First-principles data

Compound & Case & Theory & abs. coeff. (193 nm) [per μm] & Theoretical maximum solar cell efficiency for a film 500 nm thick [%] & Independent-particle electronic dielectric constant & Constringence \\
\hline
hausmannite (Mn$_3$O$_4$) & gap: HSE06, wavelength: 193, thickness: 500 & r²SCAN+U with independent particles and HSE06's gap & 72.75 & 6.8 & 4.65 & 11.4 \\